Q: What does r2SCAN with HSE06 band edges give for ZrCr2 on AlN(0001) (remark: this method failed its lab check)?
A: The electron barrier is 2.96 eV and the hole barrier is 2.65 eV.